- 3R-copper indium oxide, -1% uniaxial strain along [1-100]: PBEsol (remark: doubtful) mean high-frequency relative permittivity 5.521, directionally averaged long-wavelength refractive index 2.350
- PdRb2S2 (space group #71): r²SCAN+D3(BJ) mean high-frequency relative permittivity 5.097, directionally averaged long-wavelength refractive index 2.258
- H2IRbSe (space group #51): PBEsol mean high-frequency relative permittivity 3.098, directionally averaged long-wavelength refractive index 1.760
- Ba2Sr2AsSbCl2 (space group P2/m): PBEsol (remark: doubtful) mean high-frequency relative permittivity 6.697, directionally averaged long-wavelength refractive index 2.588
- ordered NaCl0.5I0.5 (space group #122): r2SCAN mean high-frequency relative permittivity 2.348, directionally averaged long-wavelength refractive index 1.532, Δn (ne − no) 0.002
- AgHfNbO5 (space group C2/c): HLE16 mean high-frequency relative permittivity 3.773, directionally averaged long-wavelength refractive index 1.942
- monocalcium aluminate (space group #11): r2SCAN mean high-frequency relative permittivity 3.083, directionally averaged long-wavelength refractive index 1.756; vs observed: CaAl2O4 (P21/c): refractive index = 1.643 (at 589 nm, single value)
- BrCdS2Sb (space group #12): EV93 mean high-frequency relative permittivity 7.064, directionally averaged long-wavelength refractive index 2.658
- ordered Cs2PtSTe0.5Se0.5 (space group #8), at 8 GPa: PBEsol (remark: doubtful) mean high-frequency relative permittivity 7.615, directionally averaged long-wavelength refractive index 2.760
- B1 barium oxide, at 2 GPa: LDA mean high-frequency relative permittivity 4.305, directionally averaged long-wavelength refractive index 2.075, Δn (ne − no) 0.000; vs observed: BaO (Fm-3m) at ambient pressure: electronic permittivity = 3.9 (square of refractive index); BaO (rock-salt, Fm-3m) at ambient pressure: refractive index = 1.98 (at 589 nm)
- ordered Ba1.5Sr0.5CdSb2 (space group #8): PBEsol (remark: doubtful) mean high-frequency relative permittivity 12.43, directionally averaged long-wavelength refractive index 3.526
- cubic cadmium sulphide (space group #216), +1.6% uniaxial strain along [111]: LDA (remark: doubtful) mean high-frequency relative permittivity 6.644, directionally averaged long-wavelength refractive index 2.578; vs observed: unstrained CdS (hawleyite, F-43m): refractive index = 2.5 (at 589 nm); unstrained CdS (zincblende, F-43m): electronic permittivity = 5.27
- BeHgS3Zn (space group #44), -0.75% biaxial strain in the (100) plane: PBEsol (remark: doubtful) mean high-frequency relative permittivity 7.044, directionally averaged long-wavelength refractive index 2.654
- CuSSe2SnY (space group #9): PBEsol (remark: doubtful) mean high-frequency relative permittivity 11.84, directionally averaged long-wavelength refractive index 3.440
- NaS2Sc (space group #166), on the lattice of ScCuS2: r²SCAN+D3(BJ) mean high-frequency relative permittivity 5.108, directionally averaged long-wavelength refractive index 2.260, Δn (ne − no) -0.504
- Ag2AlF6Na (space group #148): PBEsol mean high-frequency relative permittivity 2.661, directionally averaged long-wavelength refractive index 1.631, Δn (ne − no) 0.004
- SrPtO3 (space group Cmcm): PBEsol (remark: doubtful) mean high-frequency relative permittivity 7.421, directionally averaged lattice thermal conductivity κL at room temperature 25.51 W/m-K, mean κ_lat of the monoisotopic crystal at room temperature 25.84 W/m-K, directionally averaged long-wavelength refractive index 2.724
- La2HfZrO7 (space group Cm), at 15 GPa: r²SCAN+D3(BJ)-ATM mean high-frequency relative permittivity 4.863, directionally averaged long-wavelength refractive index 2.205
- Cl2Fr2I3NbSe (space group #8): r2SCAN (remark: doubtful) mean high-frequency relative permittivity 4.007, directionally averaged long-wavelength refractive index 2.002
- BiCa4ClSe2 (space group #139): PBEsol (remark: doubtful) mean high-frequency relative permittivity 7.118, directionally averaged long-wavelength refractive index 2.668
- BaCdMgTe3 (space group #63): PBEsol (remark: doubtful) mean high-frequency relative permittivity 9.409, directionally averaged long-wavelength refractive index 3.067
- AlGaO2 (space group Imm2): r2SCAN mean high-frequency relative permittivity 4.024, directionally averaged long-wavelength refractive index 2.006
- AuSe3SrY (space group #63): PBEsol (remark: doubtful) mean high-frequency relative permittivity 8.828, directionally averaged long-wavelength refractive index 2.971
- cesium hydrosulfide (space group #160): r2SCAN mean high-frequency relative permittivity 2.691, directionally averaged long-wavelength refractive index 1.641, Δn (ne − no) -0.081